At the SevenNet-l3i5 (machine-learned potential) level, Sr2Bi2O2Te3 (space group C2/m) shows a min. optical phonon freq. at Γ (imag. as negative) of 34.75 1/cm.
At the PET-MAD-S 1.6 (machine-learned potential) level, FrK3Br4 (space group #65) shows a min. optical phonon freq. at Γ (imag. as negative) of 30.94 1/cm.